Calculated properties

compound; symmetry; theory; remark; result
Zr3Rh7Si4; #12; DFT (r2SCAN); -; "volume of the conventional unit cell 423.4 Å³; number of atoms in the cell 28"
Ti3PtGe4; #6; PET-OMAD-S (machine-learned potential); -; "unit-cell volume 126.4 Å³; number of formula units Z 1"
Pb4SSe3; #123; hybrid DFT (HSE06); -; "unit cell volume 229.6 Å³; number of formula units Z 1; volume per atom 28.71 Å³"
CaTaO2N; Pna21; r2SCAN+rVV10; -; "cell volume V 243.0 Å³; number of formula units Z 4; volume per atom 12.15 Å³"
CaPdBi; #62; DFT (r2SCAN); -; "cell volume V (Z = 4) 290.4 Å³; volume per atom 24.20 Å³"
Na2HgO2; #139; DFT (r2SCAN); -; "volume of the unit cell 152.6 Å³; number of formula units Z 2"
Tc2BH; Cmcm; DFT (r2SCAN); -; "unit cell volume 144.2 Å³; number of formula units Z 4; volume per atom 9.010 Å³"
Mg2Sc6NO; #225; MS0; -; "unit cell volume 735.0 Å³; number of formula units Z 4"
cubic Pb2ScNbO6; #225; hybrid DFT (HSE06); -; "volume of the conventional unit cell 535.0 Å³; number of atoms in the cell 40"
MoRhCoCu; F-43m; hybrid DFT (HSE06); not the ground state; cell volume V (16 atoms) 211.7 Å³
chalcopyrite CuInS2; I-42d; HSEsol; -; "unit cell volume 332.5 Å³; number of atoms in the cell 16; volume per atom 20.78 Å³"
MnCo4Pd; P2/m; SevenNet-0 (machine-learned potential); -; "cell volume V 70.40 Å³; number of atoms in the cell 6"
BaK2HfSe3S; #1; MACE-MPA-0 (machine-learned potential); -; "unit cell volume 271.9 Å³; number of atoms in the cell 8"
rhombohedral perovskite PrAlO3; -; revTPSS; -; "conventional cell volume (hexagonal axes) 322.5 Å³; number of atoms in the cell 30"
AgAu3Al; #8; EAM (force field); doubtful: it relaxed to a cell whose proportions differ from the given one's by over 8%; "unit cell volume 168.6 Å³; number of formula units Z 2; volume per atom 16.86 Å³"
Ag2PdAl; #129; DFT (r2SCAN); -; unit cell volume (8 atoms) 127.1 Å³
Sn2CoTaO6; #225; DFT (PBEsol); -; "unit cell volume (40 atoms) 464.1 Å³; volume per atom 11.60 Å³"
EuOs2Ga10; #63; PBE+U; -; unit cell volume (52 atoms) 901.7 Å³
GaAlP2; #160; DFT (PBE); -; "conventional cell volume (hexagonal axes) 250.4 Å³; number of atoms in the cell 12"
Al3PAsSb; #156; DFT (PBEsol); -; "volume of the unit cell (Z = 4) 577.5 Å³; volume per atom 24.06 Å³"
AuZn3SbO6; #167; SevenNet-l3i5 (machine-learned potential); -; unit cell volume (hexagonal axes, Z = 6) 870.7 Å³
wurtzite SiC; -; DFT-LDA; -; "volume of the unit cell 40.57 Å³; number of atoms in the cell 4; volume per atom 10.14 Å³"
Mg3CdO4; P-6m2; BEEF-vdW; -; "volume of the conventional unit cell (8 atoms) 103.7 Å³; volume per atom 12.96 Å³"
Sr2PtCu3; #166; hybrid DFT (HSE06); -; volume of the conventional unit cell (hexagonal axes, Z = 3) 357.3 Å³